Calculations on V$_{3}$O$_{4}$ (I4$_{1}$md) with r²SCAN+U yield an energy of the lowest non-ferromagnetic order relative to the ferromagnetic state of -68.4 meV per magnetic atom.

Calculations on Y$_{7}$ZrW$_{4}$N$_{16}$ (P$\bar{1}$) with DFT (r2SCAN) yield an energy of the lowest non-ferromagnetic order relative to the ferromagnetic state of -13 meV per magnetic atom.